First-principles data

Formula & Symmetry & Method & E_hull [meV/atom] & Atomisation energy per atom [eV per atom] & Density of states at the Fermi level [per eV per atom] & γ_band [mJ/(mol K²)] & Mass per unit volume [g/cc] \\
\hline
monoclinic Ag8Zn4In & No. 12 & r²SCAN & 30 & 2.42 & 0.24 & 7.4 & 9.51 \\
monoclinic Zr2CoPdZn & No. 11 & r²SCAN & 69 & 4.75 & 0.56 & 6.60 & 8.10 \\